crystal & symmetry & system & theory & result & measured \\
\hline
monoclinic Cl4 Er1 Na1 & No. 13 & - & r²SCAN+rVV10 & phonon entropy Sph(50 K) 35.4 J/(mol K); phonon entropy Sph(100 K) 90.0 J/(mol K); phonon entropy Sph(200 K) 172.2 J/(mol K); phonon entropy Sph(298 K) 227.4 J/(mol K); phonon entropy Sph(600 K) 328.8 J/(mol K); phonon entropy Sph(1000 K) 405.0 J/(mol K) & - \\
cubic Rh1 Ta3 & No. 223 & - & GGA-PBEsol & lowest optical-branch frequency at the BZ center (negative for an imaginary mode) 88.14 cm^-1; mean linear thermal expansivity at room temperature 5.555 10⁻⁶/K; average Grüneisen parameter at room temperature 1.673; constant-pressure heat capacity at room temperature 98.12 J/(mol K); entropy (298.15 K) 146.16 J/(mol K) & - \\
tetragonal Nb1 Ta2 & No. 139 & - & PBEsol+DMFT & Sommerfeld parameter γ 9.795 mJ/(mol K²) & - \\
monoclinic C3 Mo2 Pr2 & No. 14 & - & r²SCAN & hull distance 0.0 meV atom⁻¹; density of states at the Fermi level 0.36 per eV per atom; unenhanced Sommerfeld coefficient γ 6.02 mJ/(mol K²); volumetric mass density 7.52 g/cm³ & - \\
monoclinic Ga1 La8 Zn2 & No. 12 & - & r²SCAN & hull distance 28 meV atom⁻¹; atomization energy per atom 3.63 eV atom⁻¹; density of states at the Fermi level 0.96 per eV per atom; unenhanced Sommerfeld coefficient γ 24.9 mJ/(mol K²); volumetric mass density 6.41 g/cm³ & - \\
tetragonal Mg1 P1 Pt5 & No. 123 & - & r²SCAN & heat capacity at constant volume (50 K) 58.8 J/(mol K); heat capacity at constant volume (100 K) 113.4 J/(mol K); heat capacity at constant volume (200 K) 152.6 J/(mol K); heat capacity at constant volume (298 K) 163.8 J/(mol K); heat capacity at constant volume (600 K) 171.5 J/(mol K); heat capacity at constant volume (1000 K) 173.6 J/(mol K) & - \\
hexagonal N2 V1 W1 & No. 174 & - & PBEsol+DMFT & Sommerfeld parameter γ 5.528 mJ/(mol K²) & - \\
rhombohedral Al1 B2 In1 O6 & No. 148 & - & r²SCAN, harmonic, at constant volume & harmonic heat capacity CV at 298 K (r2SCAN) 148 J/(mol K) & - \\
orthorhombic Cu2 La3 Ni1 & No. 62 & - & r²SCAN & hull distance 36 meV atom⁻¹; atomization energy per atom 4.21 eV atom⁻¹; density of states at the Fermi level 0.92 per eV per atom; unenhanced Sommerfeld coefficient γ 13.02 mJ/(mol K²); volumetric mass density 6.80 g/cm³ & - \\
tetragonal Sn1 Ti8 & No. 139 & - & PBEsol+DMFT & Sommerfeld parameter γ 35.478 mJ/(mol K²) & - \\
Co2TeO6 & P42/mnm & - & r²SCAN+U & heat capacity at constant volume (50 K) 9.0 J/(mol K); heat capacity at constant volume (100 K) 43.2 J/(mol K); heat capacity at constant volume (200 K) 108.9 J/(mol K); heat capacity at constant volume (298 K) 150.3 J/(mol K); heat capacity at constant volume (600 K) 199.8 J/(mol K); heat capacity at constant volume (1000 K) 215.1 J/(mol K) & - \\
monoclinic Mn1 Rh1 Te4 & No. 10 & - & r²SCAN+rVV10 & hull distance 32 meV atom⁻¹; atomization energy per atom 3.63 eV atom⁻¹; density of states at the Fermi level 0.35 per eV per atom; unenhanced Sommerfeld coefficient γ 4.98 mJ/(mol K²); volumetric mass density 7.35 g/cm³; formation energy with SOC -0.413 eV atom⁻¹ & - \\
triclinic Cr1 F6 In2 & No. 2 & - & r²SCAN+U & heat capacity at constant volume (50 K) 49.5 J/(mol K); heat capacity at constant volume (100 K) 107.1 J/(mol K); heat capacity at constant volume (200 K) 171.9 J/(mol K); heat capacity at constant volume (298 K) 196.2 J/(mol K); heat capacity at constant volume (600 K) 216.9 J/(mol K); heat capacity at constant volume (1000 K) 221.4 J/(mol K) & - \\
tetragonal Au1 Co1 Ti4 & No. 123 & - & r²SCAN & hull distance 73 meV atom⁻¹; atomization energy per atom 4.80 eV atom⁻¹; density of states at the Fermi level 0.54 per eV per atom; unenhanced Sommerfeld coefficient γ 7.62 mJ/(mol K²); volumetric mass density 7.90 g/cm³; formation energy with SOC -0.332 eV atom⁻¹ & - \\
SrMg2SbBi & P3m1 & - & PET-OMAD-S (machine-learned potential) & entropy (298.15 K) 202.10 J/(mol K) & - \\
monoclinic Cd4 Cu2 O1 S5 & No. 12 & under an applied pressure of 2.5 GPa & PBEsol+DMFT & Sommerfeld parameter γ 2.02 mJ/(mol K²) & - \\
orthorhombic Pt2 Rh1 Zn8 & No. 71 & - & r²SCAN & hull distance 18 meV atom⁻¹; atomization energy per atom 3.02 eV atom⁻¹; density of states at the Fermi level 0.32 per eV per atom; unenhanced Sommerfeld coefficient γ 8.1 mJ/(mol K²); volumetric mass density 10.68 g/cm³; formation energy with SOC -0.410 eV atom⁻¹ & - \\
triclinic Nb1 S2 & No. 1 & - & r²SCAN+rVV10 & hull distance 32 meV atom⁻¹; atomization energy per atom 5.50 eV atom⁻¹; density of states at the Fermi level 0.49 per eV per atom; unenhanced Sommerfeld coefficient γ 3.51 mJ/(mol K²); volumetric mass density 4.38 g/cm³ & Nb1 S2 (R3m): density = 4.54 g/cm³; Nb1 S2 (phase not stated): cohesive energy = 5.68 eV per atom, Sommerfeld coefficient = 10.71 mJ/(mol K²) \\
La3Rh8Pt & R-3m & - & r²SCAN & hull distance 0.0 meV atom⁻¹; atomization energy per atom 5.71 eV atom⁻¹; density of states at the Fermi level 0.85 per eV per atom; unenhanced Sommerfeld coefficient γ 24.1 mJ/(mol K²); volumetric mass density 10.91 g/cm³; formation energy with SOC -0.626 eV atom⁻¹ & - \\
Fe2CuAlC & P4/mmm & - & PBEsol+DMFT & Sommerfeld parameter γ 25.820 mJ/(mol K²) & - \\
tetragonal Mg1 Pt4 Zn2 Zr1 & No. 123 & - & r²SCAN & hull distance 38 meV atom⁻¹; atomization energy per atom 4.97 eV atom⁻¹; density of states at the Fermi level 0.29 per eV per atom; unenhanced Sommerfeld coefficient γ 5.44 mJ/(mol K²); volumetric mass density 13.58 g/cm³; formation energy with SOC -0.808 eV atom⁻¹ & - \\
tetragonal Mo1 Si6 Zr1 & No. 123 & - & PBEsol+DMFT & Sommerfeld parameter γ 16.664 mJ/(mol K²) & - \\
tetragonal Co2 Ni1 Pt1 & No. 123 & -0.8% equibiaxial strain in (001) & PBEsol+DMFT & Sommerfeld parameter γ 99.00 mJ/(mol K²) & - \\
tetragonal Ca2 Ir1 Sn8 & No. 123 & - & r²SCAN & hull distance 85 meV atom⁻¹; atomization energy per atom 3.70 eV atom⁻¹; density of states at the Fermi level 0.25 per eV per atom; unenhanced Sommerfeld coefficient γ 6.4 mJ/(mol K²); volumetric mass density 7.33 g/cm³; formation energy with SOC -0.296 eV atom⁻¹ & - \\